Computed values

Crystal, Functional, Remark, Result
film of Co2MnGe(100) on LaCuOSe(102), r2SCAN+rVV10, this method failed a lab check: work of separation, interfacial work of separation 1.68 J m-2
Pt(111)/ZrO2(100) (polar orthorhombic hafnia type) stack, r2SCAN+rVV10, this method failed a lab check: a work of adhesion's change between two substrates, interfacial work of separation 1.41 J m-2; work of adhesion (capped at twice the metal surface energy) 1.41 J m-2; θc 109 °
film of KF(100) on LaOS(110), r2SCAN+rVV10, -, interfacial work of separation 0.620 J m-2; d_min (film–substrate) 2.41 Å; dipole-induced potential shift at the interface -1.11 eV
I-42d AgAlS2(110) on F-43m ZnS(110), r2SCAN+rVV10, -, interfacial work of separation 0.496 J m-2; d_min (film–substrate) 2.35 Å; dipole-induced potential shift at the interface 0.335 eV
film of Bi2In4S9(001) on Bi2Te3(0001), r2SCAN+rVV10, -, interfacial work of separation 0.25 J m-2; d_min (film–substrate) 3.52 Å; dipole-induced potential shift at the interface 0.29 eV
film of SnS2(0001) on CaF2(111), r2SCAN+rVV10, -, interfacial work of separation 0.35 J m-2; d_min (film–substrate) 3.22 Å; dipole-induced potential shift at the interface -0.29 eV
film of ZnGeP2(110) on GeSe(001), r2SCAN+rVV10, -, interfacial work of separation 0.594 J m-2; d_min (film–substrate) 2.40 Å; dipole-induced potential shift at the interface 0.660 eV
P4/nmm SnO(001) on Imma Zn2SnO4(001) [spinel (100)], r2SCAN+rVV10, -, interfacial work of separation 0.559 J m-2; d_min (film–substrate) 2.63 Å; dipole-induced potential shift at the interface -0.570 eV